Computed values

When NiCu2Zn (P4/mmm) is calculated with DFT (r2SCAN), the cell volume V is 46.00 Å³ and the number of atoms in the cell is 4.
When orthorhombic Zr6SeS3 (Amm2) is calculated with HSE06+D3(BJ), the cell volume V (20 atoms) is 373.1 Å³.
When monoclinic In2SbGaAlAs5 (Cm) is calculated with DFT-PBEsol, the cell volume V is 527.5 Å³, the number of formula units Z is 2 and the volume per atom is 26.38 Å³.
We ran DFT (r2SCAN) on hexagonal ScB (P-6m2) and found that its cell volume V (8 atoms) is 109.1 Å³ and its volume per atom is 13.64 Å³.
When cubic PtAs2 (Pa-3) is calculated with r²SCAN+D3, the cell volume V (12 atoms) is 213.7 Å³ and the volume per atom is 17.81 Å³.
We ran DFT-PBEsol on trigonal In3GaN4 (P3m1) and found that its cell volume V is 231.4 Å³ and its number of formula units Z is 2.
We ran DFT (r2SCAN) on KAcO2 (R-3m) and found that its cell volume V (hexagonal axes) is 241.9 Å³, its number of atoms in the cell is 12 and its volume per atom is 20.16 Å³.
When cubic ZrIr7 (Fm-3m) is calculated with DFT-PBEsol, the cell volume V (Z = 4) is 468.0 Å³ and the volume per atom is 14.62 Å³.
When tetragonal CrPt2In (P4/mmm) is calculated with MACE-MPA-0 (machine-learned potential), the cell volume V (Z = 1) is 65.78 Å³ and the volume per atom is 16.44 Å³.
When rhombohedral BiSbSe3 (R3m) is calculated with DFT-PBEsol, the cell volume V (hexagonal axes) is 384.7 Å³ and the number of formula units Z is 3.
When 3C-SiC (F-43m) is calculated with Tersoff (force field), the cell volume V (Z = 4) is 80.68 Å³.
We ran hybrid DFT (HSE06) on Gd8MnAl7O24 (P-1) and found that its cell volume V is 420.4 Å³ and its number of formula units Z is 1.
When monoclinic YBi2Se4Cl (C2/m) is calculated with r²SCAN+rVV10, the cell volume V (16 atoms) is 435.7 Å³.
When Cd5HgS5Se (Pm) is calculated with Stillinger-Weber (force field), the cell volume V (Z = 2) is 608.4 Å³ and the volume per atom is 25.35 Å³.
We ran DFT (r2SCAN) on tetragonal La2Pd4AuGa3 (P-4m2) and found that its cell volume V (Z = 1) is 199.0 Å³.
When rhombohedral Ge3C4 (R3m) is calculated with GFN1-xTB (tight binding), the cell volume V (hexagonal axes, 42 atoms) is 506.2 Å³ and the volume per atom is 12.05 Å³.
When orthorhombic HfCuSn (Pnma) is calculated with DFT (r2SCAN), the cell volume V (12 atoms) is 217.8 Å³.
When tetragonal Ca5IBr4F5 (P4/n) is calculated with r²SCAN+rVV10, the cell volume V (30 atoms) is 630.9 Å³ and the volume per atom is 21.03 Å³.
We ran DFT (LDA) on trigonal HfTi3AlN3 (P-3m1) and found that its cell volume V is 182.5 Å³ and its number of formula units Z is 2.
When trigonal LiZn4N3 (P3m1) is calculated with DFT (r2SCAN), the cell volume V is 86.96 Å³ and the number of formula units Z is 1.
We ran PET-OMat-S (machine-learned potential) on rhombohedral Ca3Bi2 (R-3) and found that its cell volume V (hexagonal axes, 45 atoms) is 1577 Å³.
We ran GFN1-xTB (tight binding) on InGa2P3 (P63mc) and found that its cell volume V (12 atoms) is 281.4 Å³.
When orthorhombic Co2PdPt3Ni2 (Amm2) is calculated with PET-OMat-S (machine-learned potential), the cell volume V is 213.3 Å³ and the number of atoms in the cell is 16.
When hexagonal Sc2GeTe (P63/mmc) is calculated with MACE-MPA-0 (machine-learned potential), the cell volume V is 187.2 Å³, the number of atoms in the cell is 8 and the volume per atom is 23.40 Å³.
We ran DFT (r2SCAN) on orthorhombic Ta4NbV3 (Pmmm) and found that its cell volume V is 133.0 Å³ and its number of atoms in the cell is 8.
We ran DFT (r2SCAN) on orthorhombic RbAuSe (Cmcm) and found that its cell volume V (12 atoms) is 395.5 Å³.
When BaMgAu2 (R-3m) is calculated with r²SCAN+rVV10+SOC, the cell volume V (hexagonal axes, 12 atoms) is 314.9 Å³ and the volume per atom is 26.24 Å³.
When Cu2NiSn (Fm-3m) is calculated with RPBE, the cell volume V (16 atoms) is 231.8 Å³.
We ran DFT (r2SCAN) on orthorhombic LaCo6Ga6 (Immm) and found that its cell volume V (Z = 2) is 373.9 Å³.
We ran DFT (r2SCAN) on monoclinic BaCaN4 (C2) and found that its cell volume V (12 atoms) is 186.3 Å³.
We ran Stillinger-Weber (force field) on orthorhombic Zn5S3Se2 (Imm2) and found that its cell volume V is 424.4 Å³, its number of formula units Z is 2 and its volume per atom is 21.22 Å³.
We ran DFT (r2SCAN) on orthorhombic Y5Al2O2 (Imma) and found that its cell volume V is 821.9 Å³ and its number of formula units Z is 4.